Computed values

RbReO2F4 [P-421m] by r²SCAN+rVV10 → nearest-neighbour Re–O distance 1.69 Å, nearest-neighbour Re–F distance 1.87 Å, nearest-neighbour Rb–F distance 2.68 Å
TiTaN3 [Cmcm], (061) face by PBEsol → surface energy 1.5 J/m²
PbGeSi6 [Cm] by LDA → lowest ω_opt(Γ) (< 0 if imaginary) 55.07 1/cm
CaPd3 [I4/mmm] by r2SCAN → Vzz at the Ca nucleus 0.10 ×10²¹ V/m², EFG asymmetry (Ca) 0.00, Ca quadrupolar coupling magnitude 0.098 MHz, position of the highest-frequency peak in the calcium NQR spectrum 0.021 MHz